{"compound": "Fr₂CrCl₅·4H₂O", "space_group": "#15", "method": "r2SCAN+U", "average QTAIM charge of Fr [e]": 0.89, "average QTAIM charge of Cr [e]": 1.87, "average QTAIM charge of O [e]": -1.23, "average QTAIM charge of H [e]": 0.63, "average QTAIM charge of Cl [e]": -0.75}
{"compound": "GaPt₂Ca₂", "space_group": "#71", "method": "r2SCAN", "average QTAIM charge of Ca [e]": 1.39, "average QTAIM charge of Pt [e]": -1.45, "average QTAIM charge of Ga [e]": 0.12}